Computed values

- ScCoGe (P4/nmm, No. 129), elements: metals: r²SCAN lowest formation energy of an AB + BA antisite defect pair 2.91 eV
- AgZn2Al2 (R-3m, No. 166): r²SCAN number of electrons in occupied 4d states per Ag atom 9.9, EF-referenced center of mass of the occupied Ag 4d partial DOS -5.43 eV, number of electrons in occupied 3d states per Zn atom 10, EF-referenced center of mass of the occupied Zn 3d partial DOS -7.95 eV, number of electrons in occupied 3p states per Al atom 2.4, EF-referenced center of mass of the occupied Al 3p partial DOS -4.51 eV